First-principles data

At the r²SCAN level, Au1 Ga1 Nb1 Zn1 in Pmmm, No. 47 shows a second-order elastic constant C11 of 214 GPa, a second-order elastic constant C12 of 125 GPa, a second-order elastic constant C13 of 109 GPa, a second-order elastic constant C22 of 238 GPa, a second-order elastic constant C23 of 124 GPa and a second-order elastic constant C33 of 207 GPa.